First-principles data

We ran PBEsol on monoclinic MgSe4Zn3 in C2/m and found that its unit cell volume is 304.2 Å³ and its number of atoms in the cell is 16.

We ran r²SCAN on NaMgN in P-421m and found that its unit cell volume is 162.4 Å³, its number of formula units Z is 4 and its volume per atom is 13.53 Å³.

When cubic GaHfNi2 in Fm-3m is calculated with BLYP, the unit cell volume (16 atoms) is 235.7 Å³ and the volume per atom is 14.73 Å³.

We ran MACE-MPA-0 (machine-learned potential) on orthorhombic LaO4W in Cmmm and found that its unit cell volume is 180.5 Å³, its number of formula units Z is 2 and its volume per atom is 15.04 Å³.

We ran PBEsol on tetragonal CuY4Zn in P4/mmm and found that its unit cell volume (6 atoms) is 147.3 Å³.

We ran r²SCAN on rhombohedral O128V2W31Zr15 in R3 and found that its unit cell volume (hexagonal axes, 528 atoms) is 9266 Å³.

We ran PBEsol on trigonal AsCuTe in P-3m1 and found that its unit cell volume (Z = 2) is 146.7 Å³.

When orthorhombic C3Ti2V in Immm is calculated with PBEsol, the unit cell volume (12 atoms) is 113.7 Å³ and the volume per atom is 9.475 Å³.

When rhombohedral AcBrS in R-3m is calculated with r²SCAN+rVV10, the unit cell volume (hexagonal axes, Z = 6) is 568.3 Å³ and the volume per atom is 31.57 Å³.

We ran r²SCAN on rhombohedral CsKLiP in R3m (remark: doubtful: two programs disagree under PBEsol) and found that its unit cell volume (hexagonal axes, Z = 3) is 439.3 Å³.

When SnSbAsTe in P21/m is calculated with optB86b-vdW, the unit cell volume (8 atoms) is 225.8 Å³.

We ran r²SCAN+U on orthorhombic WO3 (tungsten(VI) oxide) in Ima2 and found that its unit cell volume is 216.8 Å³, its number of atoms in the cell is 16 and its volume per atom is 13.55 Å³.

When AlSb in F-43m is calculated with SevenNet-l3i5 (machine-learned potential), the unit cell volume (8 atoms) is 242.6 Å³.

We ran PBE on Cu2ZnSnSe4 in Ama2 and found that its unit cell volume (32 atoms) is 771.7 Å³.

We ran HSE06 on LaYAuZn in F-43m and found that its unit cell volume (Z = 4) is 403.8 Å³.

We ran PBEsol on trigonal Co4Fe3Si2 in P-3m1 and found that its unit cell volume is 95.96 Å³ and its number of formula units Z is 1.